First-principles data

[PBE] GeSb2Se4 in I-4m2: volume of the conventional unit cell (14 atoms) = 373.9 Å³
[r2SCAN] Y-Ir-Al compound Y2Ir3Al9 in C2/c: volume of the conventional unit cell (56 atoms) = 927.9 Å³
[PBEsol] cesium scandium telluride (CsScTe2) in Ama2: volume of the conventional unit cell = 759.7 Å³, number of formula units Z = 4
[r2SCAN] lithium platinum germanide (Li3Pt4Ge) in Im-3m: volume of the conventional unit cell (16 atoms) = 208.0 Å³
[SevenNet-0 (machine-learned potential)] Ba2H3Br in P-3m1: volume of the conventional unit cell = 134.2 Å³, number of formula units Z = 1
[r2SCAN] W-Ru compound WRu3 in Pmm2: volume of the conventional unit cell (Z = 1) = 56.32 Å³, volume per atom = 14.08 Å³
[r2SCAN] Ni-Cu-Al compound NiCuAl in Cmcm: volume of the conventional unit cell (12 atoms) = 140.2 Å³
[r2SCAN] Nb-Al-Mo compound Nb4Al3Mo2 in P-3m1: volume of the conventional unit cell (Z = 1) = 149.4 Å³, volume per atom = 16.60 Å³
[r2SCAN] NaHfAsSe in R3m: volume of the conventional unit cell (hexagonal axes) = 279.0 Å³, number of formula units Z = 3
[vdW-DF-cx] ZnAu2Sn in Fm-3m: volume of the conventional unit cell = 298.3 Å³, number of atoms in the cell = 16
[PBE] UW4C4 in I4/m: volume of the conventional unit cell (Z = 2) = 220.7 Å³
[r2SCAN] KPd2S3 in R-3m: volume of the conventional unit cell (hexagonal axes) = 823.3 Å³, number of formula units Z = 6
[r2SCAN] Pa-Pt-Ga compound PaPtGa in P-62m: volume of the conventional unit cell (9 atoms) = 178.2 Å³, volume per atom = 19.80 Å³
[optPBE-vdW] Ga4Al4Sb5As3 in P3m1: volume of the conventional unit cell = 446.8 Å³, number of atoms in the cell = 16
[r2SCANh] potassium nickel phosphide (K2NiP2) in Cmcm: volume of the conventional unit cell = 487.2 Å³, number of atoms in the cell = 20
[SCAN+rVV10] lead ruthenium oxide (PbRuO3) in P21/m: volume of the conventional unit cell = 130.5 Å³, number of atoms in the cell = 10
[LDA] ZnTe (zinc telluride) in R3m: volume of the conventional unit cell (hexagonal axes) = 160.1 Å³, number of formula units Z = 3
[r2SCAN] Nb-W-Mn compound Nb2W6Mn in P-3m1: volume of the conventional unit cell (9 atoms) = 143.3 Å³
[PBEsol] La-Ag compound LaAg2 in P6/mmm: volume of the conventional unit cell = 70.02 Å³, number of atoms in the cell = 3
[r2SCAN] nickel platinum phosphide (NiPt2P6) in P-3: volume of the conventional unit cell = 539.3 Å³, number of formula units Z = 4, volume per atom = 14.98 Å³
[PET-MAD-S 1.6 (machine-learned potential)] scheelite-type strontium molybdate: volume of the conventional unit cell = 350.4 Å³, number of formula units Z = 4, volume per atom = 14.60 Å³
[r2SCAN] KCuO2 (potassium cuprate(III)) in Cmcm: volume of the conventional unit cell = 315.7 Å³, number of atoms in the cell = 16
[r2SCAN] Zn4SSePo2 in I-42m: volume of the conventional unit cell = 415.7 Å³, number of formula units Z = 2, volume per atom = 25.98 Å³
[PBEsol] Pd-Cd-Ag compound Pd2Cd5Ag in Cmmm: volume of the conventional unit cell = 281.9 Å³, number of atoms in the cell = 16
[r2SCAN] Nb-Fe-Co-Zn compound NbFeCoZn in F-43m: volume of the conventional unit cell (16 atoms) = 211.7 Å³
[HSE06+D3] bismuth tin telluride (Bi2SnTe4) in R-3m: volume of the conventional unit cell (hexagonal axes) = 670.5 Å³, number of formula units Z = 3
[LDA] ScAlAs2 in P4/mmm: volume of the conventional unit cell = 75.81 Å³, number of formula units Z = 1, volume per atom = 18.95 Å³
[r2SCANh] strontium rhodium ruthenium fluoride (Sr7RhRu8F48) in P1: volume of the conventional unit cell = 849.3 Å³, number of atoms in the cell = 64
[r2SCAN] lanthanum mercury oxide (La3HgO) in Pm-3m: volume of the conventional unit cell (Z = 1) = 128.9 Å³
[PBE+U] Li2Ti2VO7 in P21/m: volume of the conventional unit cell = 266.9 Å³, number of formula units Z = 2
[r2SCAN] Ca-Sn-Bi compound Ca4SnBi4 in P212121: volume of the conventional unit cell = 1179 Å³, number of formula units Z = 4
[PBE+D3(BJ)] C in Fd-3m: volume of the conventional unit cell (8 atoms) = 45.05 Å³